Calculated properties

Formula, Symmetry, Functional, Calculated band gap [eV]
Sr3TeSe2, Immm, HSE06, 2.67